DFT results

r2SCAN predicts that Cs4TeO5 in I4 has a ΔHf of -1.54 eV atom⁻¹.
PET-OMATPES (a learned potential that was trained on r2SCAN), at its own relaxed structure and not DFT's gives Th3Si2 in P4/mbm a ΔHf of -0.68 eV atom⁻¹. In the lab, it shows a formation enthalpy of -279.6 kJ/mol (298 K).
PBEsol gives YGeBi in Cmcm a ΔHf of -0.65 eV atom⁻¹.
rSCAN predicts that In4Ga2PAs5 in Pm (remark: doubtful: it includes the strain energy of another functional's geometry) has a ΔHf of -0.39 eV atom⁻¹.